DFT (PBEsol) run on Ca2PI (space group P-3m1) (remark: without LO-TO splitting) finished: highest Γ-point phonon frequency = 266 1/cm